{"formula": "double perovskite lanthanum zinc titanate", "xc": "r2SCAN", "La phonon band center [cm-1]": 126, "Zn phonon band center [cm-1]": 177, "Ti phonon band center [cm-1]": 316, "O phonon band center [cm-1]": 382}
{"formula": "Cu(HSeO3)2", "sg": "P21/c", "xc": "r2SCAN+rVV10", "Cu phonon band center [cm-1]": 206, "H phonon band center [cm-1]": 1590, "Se phonon band center [cm-1]": 242, "O phonon band center [cm-1]": 437}